When Nb4Ta2As3P3 in Imm2, No. 44 is calculated with HSE06, the DOS within ~0.4 eV of E_F is 0.142 states/eV per atom.

When Co3Si4 in C2/m, No. 12 is calculated with r2SCAN, the modulus of rigidity (G) is 77.4 GPa, the elastic modulus (E) is 202 GPa, the lateral contraction ratio ν is 0.30, the calculated density is 5.54 g/cm³, the bulk modulus B is 171 GPa and the universal elastic anisotropy (A_U) is 0.43.

When WLaBa2O6 in P21/c, No. 14 is calculated with r2SCAN+U, the spin-spiral energy gain over the lowest collinear state is 0.0 meV per magnetic atom, the departure from collinearity between the closest mutually rotated neighbouring moments in the spiral is 0.00 degrees and the spin rotation per unit length along the spiral propagation direction is 0 ° per nm.

We ran r2SCAN on BeCu2SiSe4 in I-42m, No. 121 (at 300 kelvin) and found that its wavenumber below which modes carry 50% of the heat in a polycrystal with 100 nm grains is 60 cm^-1 and its wavenumber below which modes carry 90% of the heat in a polycrystal with 100 nm grains is 118 cm^-1.

When NiMg30CaO32 in P4/mmm, No. 123 is calculated with r2SCAN+U, the electric field gradient V_zz at Ca is -0.03 ×10²¹ V/m², the η_Q(Ca) is 0.00, the absolute value of eQV_zz/h at the calcium nucleus is 0.029 MHz, the highest pure quadrupole resonance frequency of calcium is 0.006 MHz, the electric field gradient V_zz at Ni is 0.96 ×10²¹ V/m² and the η_Q(Ni) is 0.00.

When R-3m YOF(0001) on Fm-3m PbS(111) is calculated with r2SCAN+rVV10 with HSE06 band edges, the valence band discontinuity ΔE_v (positive if higher in YOF) is -3.80 eV.

When PbCl2 in P21/m, No. 11 (ε_biax = +1.5% in the (100) plane, all other strains zero) is calculated with HSE06+BSE (remark: doubtful: the k-points may have missed a band edge, or a crossing of bands), the binding energy of the lowest Q = 0 exciton is 0.638 eV.

We ran r2SCAN on a (001)-oriented surface of Sc4YCaO8 in Pmn21, No. 31 and found that its surface energy γ is 1.21 J m⁻².

We ran r2SCAN on Tm5DyN6 in C2/m, No. 12 (remark: 4f levels left out) and found that its convex hull distance ΔE_hull is 5 meV/atom and its calculated density is 10.92 g/cm³.

We ran r2SCAN+U on Li2Cu2(SO4)3 in C2/c and found that its net spin moment is 0.00 μB per atom.

When Sr2Ti6O11N2 in Cm is calculated with r2SCAN, the n-type DOS effective mass is 3.8 m_e, the effective conduction band density of states (300 K) is 1.8e+20 cm⁻³, the energy offset of the second conduction band from the first is 0.21 eV, the hole mass is 10 m_e, the hole density-of-states effective mass is 8.4 m_e and the valence-band effective DOS at 300 K is 6.1e+20 cm⁻³.

When CaNiAsN in P4/nmm is calculated with r2SCAN, the N 2p orbital occupancy per atom is 4.5 and the E_F-referenced center of mass of the occupied N 2p partial DOS is -3.41 eV.

We ran r2SCAN+rVV10 on In2UI4Cl2 in C2/m and found that its absolute value of eQV_zz/h at the iodine nucleus is 156 MHz, its highest pure quadrupole resonance frequency of iodine is 46.5 MHz, its electric field gradient V_zz at Cl is 3.29 ×10²¹ V/m², its η_Q(Cl) is 0.28, its absolute value of eQV_zz/h at the chlorine nucleus is 6.50 MHz and its highest pure quadrupole resonance frequency of chlorine is 3.29 MHz.

When the trigonal ThCu2P2 (0001)/cubic AgBr (111) heterojunction is calculated with r2SCAN+rVV10 with HSE06 band edges, the valence band discontinuity ΔE_v (positive if higher in ThCu2P2) is 1.00 eV and the conduction band discontinuity ΔE_c (positive if higher in ThCu2P2) is -0.590 eV.

When He_i migration in bulk 2H-MoS2 (neutral charge state) is calculated with CCSD(T) embedded in RPA+ (remark: The program warned of gap_may_close; this method missed its lab check), the energy barrier for diffusion within the (0 0 1) plane is 0.89 eV.

We ran PBEsol on Pt3Ag2Cu in P-3m1 (+1% uniaxial strain along [11-20]) and found that its V/N is 14.9 Å3/atom.

We ran r2SCAN with HSE06 band edges on Ge incorporated on the P sublattice (Ge_P) in BaSi2P2 in P42mc, No. 105 and found that its number of unpaired electrons in the 0 charge state is 1 and its number of unpaired electrons in the -1 charge state is 0.00.

When W2InAgO8 in C2/c, No. 15 is calculated with r2SCAN, the n-type DOS effective mass is 2.9 m_e, the effective conduction band density of states (300 K) is 1.2e+20 cm⁻³, the energy offset of the second conduction band from the first is 0.23 eV, the hole mass is 3.9 m_e, the hole density-of-states effective mass is 5.7 m_e and the valence-band effective DOS at 300 K is 3.4e+20 cm⁻³.

When the (201) surface of Nb4O5 in P42/nmc is calculated with RPBE, the energy of carbon adsorption with the revised Perdew–Burke–Ernzerhof (RPBE) functional is 0.25 eV.

When PbCs in I41/acd, No. 142 is calculated with r2SCAN (remark: without LO-TO splitting), the ω_max(Γ) is 133 cm^-1.

We ran r2SCAN on PdSi in P4/nmm (remark: metallic, and in good metals electrons carry most of the heat) and found that its Wiedemann–Franz estimate of the electron thermal conductivity in PBEsol at 300 K is 63 W/mK, its B/G ratio is 2.72, its longitudinal elastic wave velocity (v_l) is 5.58 km s⁻¹, its transverse elastic wave velocity v_t is 2.77 km s⁻¹, its Debye-averaged speed of sound is 3.11 km s⁻¹, its T_Debye is 382 K and its lower limit of lattice thermal conductivity is 1.1 W/mK.

We ran a dielectric-dependent hybrid + SOC on the KNbO3/LaIn0.75Al0.25O3 heterojunction, (001) orientation, at the in-plane lattice constant of Ba0.5Pb0.5TiO3 and found that its valence band discontinuity ΔE_v (positive if higher in KNbO3) is -0.208 eV, its calculated energy gap of KNbO3 is 2.929 eV and its calculated energy gap of LaIn0.75Al0.25O3 is 5.352 eV.

We ran r2SCAN on SrKP in R-3m, No. 166 and found that its calculated density is 2.538 g/cm³, its average nearest-neighbor distance is 3.087 angstrom, its unit-cell parameter a is 5.327 angstrom, its cell length c is 25.20 angstrom and its mean distance between the potassium site and the 6 closest atoms is 3.305 angstrom.

When Ni2NbTeSe in Pnma, No. 62 is calculated with r2SCAN+rVV10, the V/N is 18.5 Å3/atom.

When RhNi2Fe in I4/mmm, No. 139 is calculated with r2SCAN, the ħω_p (intraband, unscreened) is 5.61 eV, the minimum Drude plasma frequency over polarization directions is 5.56 eV, the negative of the ratio of the real to the imaginary part of the permittivity at 633 nm is 0.20, the solar energy absorption of an opaque layer is 33 %, the luminous transmittance of a 10 nm thick film is 13 % and the width of the hyperbolic frequency range is 0.00 eV.

We ran r2SCAN+DMFT at 600 K with a fixed double counting, paramagnetic on Fe4ThAcGe4 in C2/m, No. 12 (double counting: fixed, bands: r2scan, kelvin: 600) and found that its E_g (DMFT, paramagnetic) is 0.0 eV, its maximum persistent local moment μ_loc (one Cartesian component, paramagnetic DMFT) is 0.83 μ_B and its maximum DMFT instantaneous local moment √⟨m_z²⟩ is 1.99 μ_B.

We ran r2SCAN on CaYSc2S4 in P2/m and found that its luminous transmittance of a 10 nm thick film is 82 %, its width of the hyperbolic frequency range is 0.00 eV and its mean imaginary part of the interband dielectric function from 800 to 2500 nm is 11.

When P63/mmc Ru(10-10) on I4/mmm SnF4(001) is calculated with r2SCAN+rVV10 (remark: this method failed a lab check: work of separation), the work per unit area to separate the interface into two free surfaces is 0.78 J m⁻².

We ran r2SCAN+U on PuKRbF6 in P-31c, No. 163 and found that its Pu spin moment magnitude (with SOC) is 3.36 μ_B and its spin contribution to the total magnetic moment with SOC is 3.86 μB per formula unit.

We ran r2SCAN on Ga6Ir5Ru in Immm, No. 71 and found that its CIE 1976 lightness is 74, its CIELAB a* is 1, its b* value is 2 and its CIELAB chroma C* is 2.

We ran PBE0 on Lu2MgSnO6 in P21/c and found that its E_f is -2.90 eV atom⁻¹.

We ran r2SCAN on a (311)-oriented surface of Ga2Sr3O6 in Cmc21, No. 36 (remark: may be polar) and found that its surface energy γ is 1.04 J m⁻².